Calculated properties

When the zinc gallium aluminum telluride ZnGaAlTe₄ (space group I4̄) is calculated with r2SCAN+rVV10, the computed VBM–CBM gap is 1.35 eV.
We ran r2SCAN on intermetallic Ta₃W₂Mo (space group P4/mmm) and found that its real part of the relative permittivity at 633 nm is -3.2 and its imaginary permittivity ε″ at 633 nm is 15.
We ran r2SCAN+SOC on the barium copper scandium telluride BaCuScTe₃ (space group Cmcm) (remark: The undoped crystal's own electrons and holes change the coefficient by 10 μV/K or more up to 10¹⁹ per cm³ at 600 K and up to 10¹⁹ at 900 K, and the second set's often at heavier doping and lower temperature too. Those values hang on the gap, and on giving electrons and holes the same relaxation time. r2SCAN usually makes a gap too narrow. HSE06 gives these bands a gap of 0.60 eV) and found that its thermopower S (undoped, T = 300 K) is 137 uV/K, its thermopower S (undoped, T = 600 K) is 58 uV/K and its thermopower S (undoped, T = 900 K) is 39 uV/K.
We ran r2SCAN+SOC on mobile holes (h⁺) in strontium indium oxide Sr₃In₂O₆ (space group I4/mmm) and found that its maximum PF/τ at 300 K is 9.3 ×10¹⁰ W/(m K² s), its maximum PF/τ at 600 K is 21 ×10¹⁰ W/(m K² s) and its maximum PF/τ at 900 K is 36 ×10¹⁰ W/(m K² s).
We ran r2SCAN on intermetallic Mn₃Al₅ (space group I4/mmm) and found that its PDOS(E_F) of manganese 3d orbitals per eV per atom of Mn is 0.43 and its PDOS(E_F) of aluminum 3p orbitals per eV per atom of Al is 0.11.
We ran r2SCAN on intermetallic Au₂ZnAl (space group Cm) and found that its electric field gradient V_zz at Zn is -2.86 ×10²¹ V/m², its Zn-site field-gradient asymmetry parameter is 0.16, its magnitude of C_Q(Zn) is 8.43 MHz, its frequency of the uppermost Zn NQR line is 2.52 MHz, its electric field gradient V_zz at Al is -1.22 ×10²¹ V/m² and its Al-site field-gradient asymmetry parameter is 0.39.
When the silver zinc manganese oxide Ag₂ZnMnO₄ (space group P2/m) is calculated with GW (G0W0 from r2SCAN), the computed direct band gap is 1.98 eV, the computed E_g^SOC is 1.59 eV, the renormalisation factor Z at the valence-band maximum is 0.72 and the QP weight at the CBM is 0.72.
We ran r2SCAN on Hf₂PTe (space group P6₃/mmc) (remark: metallic, and in good metals electrons carry most of the heat) and found that its K/G is 1.80, its longitudinal elastic wave velocity (v_l) is 4.38 km s⁻¹, its shear wave velocity is 2.48 km s⁻¹, its average acoustic velocity is 2.75 km s⁻¹, its T_D is 298 K and its lower limit of lattice thermal conductivity is 0.68 W/m-K.